Calculated properties

Re(0001)/HfO2(001) (baddeleyite type) by r²SCAN+rVV10 (remark: this method failed a lab check: a work of adhesion's change between two substrates) → interfacial work of separation 1.82 J m-2, work of adhesion (capped at twice the metal surface energy) 1.82 J m-2, Young–Dupré contact angle 116 °
P21/m Zn3Mo2O9(001) on Fddd RuAl2(001) by r²SCAN+rVV10 → interfacial work of separation 1.31 J m-2, minimum interfacial distance 1.82 angstrom, interface dipole potential step ΔV 1.52 eV
Fm-3m PtIn2(111) on R32 Ni3S2(10-11), fit 3 by r²SCAN+rVV10 → interfacial work of separation 1.46 J m-2, minimum interfacial distance 2.54 angstrom, V_CPD -0.529 eV
TiS2(0001) with a CuRhO2(10-14) overlayer by r²SCAN+rVV10 → interfacial work of separation 0.40 J m-2, minimum interfacial distance 2.23 angstrom, interface dipole potential step ΔV -0.20 eV